Formula, Space group, System, Method, Remark, Result, observed
Ca4 N8 Ta3 Zn1, R-3m, -, DFT (r2SCAN), -, interband ε2 (3 eV) 5.9; interband ε2 (5 eV) 3.8, -
hexagonal Sb₂Te, -, dilute solid solution of vanadium, r2SCAN+rVV10, it replaces Sb; with a chemical potential of 0.0 eV for the replaced atom, heat of solution from its element -1.14 eV, -
Ni1 Zn3, P6₃/mmc, -, DFT (r2SCAN), -, unscreened plasma energy of free electrons 7.42 eV; least unscreened plasma energy over polarisations 6.94 eV; lowest plasmon 12.53 eV; plasmonic quality −ε1/ε2 at 633 nm 0.60; sunlight absorbed by an opaque piece 31 %; daylight through a 10 nm film 44 %, -
As4 Au2 Sr3, C2/m, -, r2SCAN+rVV10, -, interband ε2 (0.5 eV) 47; interband ε2 (0.75 eV) 23; interband ε2 (1 eV) 14; interband ε2 (1.25 eV) 9.3; interband ε2 (1.5 eV) 7.8; interband ε2 (2 eV) 14, -
MnSnO(PO4), P-1, -, hybrid DFT (HSE06), -, calculated least direct gap 2.43 eV; calculated band gap with spin-orbit coupling 2.33 eV, -
marcasite iron ditelluride, Pnnm, N-on-Te substitution, r2SCAN with HSE06 band edges, -, unpaired electrons (charge 0) 1, -
Gd1 O9 Ta3(001) surface, P2₁/m, "terminated by 2 O, with Gd beneath, from the bulk band edges", hybrid DFT (HSE06), -, surface ionization energy 7.78 eV, -
ordered Rb₀.₈K₀.₂H, R-3m, -, DFT (PBEsol), -, static dielectric constant 8.4, -
Ba3 Ca1 O9 Pt2, C2/c, -, DFT (r2SCAN), -, log moment slope with log volume 0.03; hydrostatic bulk modulus 95.9 GPa, -
Cu2 Ni1 Sc8, C2/m, -, DFT (r2SCAN), -, elastic constant (C46) 1.3 GPa, -
Cu1 La3 O2 S3, Pnma, -, DFT (r2SCAN), -, static dielectric constant 21.3, -
R-3m B6As(10-11) on Fd-3m Si(110), -, -, r2SCAN+rVV10 with HSE06 band edges, -, valence offset (film less substrate) -1.31 eV; conduction offset (film less substrate) 0.96 eV, -
sellaite (magnesium fluoride), -, -, DFT (r2SCAN), -, static dielectric constant 5.1, static permittivity 5.5
Ca4P6O19, P-1, -, DFT (r2SCAN), -, calculated band gap 6.28 eV, -
Fe1 Si2 Ti2, C2/m, "wavelength: 633, thickness: 10", DFT (r2SCAN), -, least plasma energy over polarisations 1.87 eV; ratio of the second-greatest to the greatest of the three principal plasma energies 0.99; reflectance at 633 nm 55 %; plasmonic quality −ε1/ε2 at 633 nm 0.00; lightness L* 77; redness a* 1, -
Ge1 S3 Se3 Y8, R-3m, -, DFT (r2SCAN), -, shear modulus 47.6 GPa; Young's modulus 119 GPa; Poisson ratio 0.25; density 5.13 g/cm³; hydrostatic bulk modulus 78.1 GPa; universal anisotropy index 0.51, -
RbAgS, P63/mmc, -, hybrid DFT (HSE06), -, calculated band gap 1.43 eV, -
Au2 In1 Tm2, P4/mbm, -, DFT (r2SCAN), -, formation energy -0.93 eV/atom, -
O5 Pr2 Se2 Zr2, I4/mmm, -, DFT (r2SCAN), 4f levels left out, energy above hull 7 meV/atom; density 5.73 g/cm³, -
K2VCl4, I4/mmm, -, r2SCAN+U+rVV10, -, hole mass (in the ab plane) 5.5 m_e; hole mass (along c) 40 m_e, -
Sc4ZrRh, C2/m, -, DFT (r2SCAN), -, log moment slope with log volume 4.47; hydrostatic bulk modulus 74.6 GPa, -
Cr1 Rh1 Te4, P2/m, -, r2SCAN+rVV10, -, mean Bader charge (Cr) 0.92 e; mean Bader charge (Rh) -0.19 e; mean Bader charge (Te) -0.18 e, -
Ru5 Si1 Ti4(101) surface, P4/mmm, 11.9 Å film, hybrid DFT (HSE06), -, calculated band gap 0.00 eV, -
Br9 Cs3 Nb2, P6₃/mmc, -, hybrid DFT (HSE06), -, calculated least direct gap 1.19 eV, -
Ba1 Cu2 Mg1 P2, P-3m1, +1% biaxial strain in the (11-20) plane, DFT (PBEsol), -, "density of states within about 0.2 eV of the Fermi level 0.116 states/eV per atom; energy relative to the unstrained cell 1.763 meV/atom; mean in-plane stress, positive in tension 1.513 GPa", -
Hg3 Mg3 Se4 Te2, P3m1, at 3 GPa, DFT (r2SCAN), -, change in volume -5.717 %, -
Gd5 O12 Y3(011) surface, I2₁2₁2₁, "O-terminated, with GdO beneath, from the bulk band edges", DFT (r2SCAN), -, surface electron affinity 0.92 eV, -
Mn1 Pd3 Zn2, Cmmm, -, DFT (r2SCAN), -, states at the Fermi level 0.20 per eV per atom, -
Ag3 Ba1 Ca1, Cmcm, -, DFT (r2SCAN), -, resistivity times mean free path along worst axis 26.5 ×10⁻¹⁶ Ω m², -
Cu2 Mo1 Se4, I-42m, -, r2SCAN and r2SCAN+rVV10, -, refractive indices for light polarised (across c) 2.994; refractive indices for light polarised (along c) 2.596, -
AmZnSbO, P4/nmm, -, DFT (r2SCAN), -, permittivity at 633 nm (ε1) 10; permittivity at 633 nm (ε2) 4.3, -
Sr2MgWO6, P21/c, -, DFT (r2SCAN), -, hole mass (along b) 2.0 m_e; hole mass (along a) 2.0 m_e; hole mass (normal to the ab plane) 4.7 m_e, -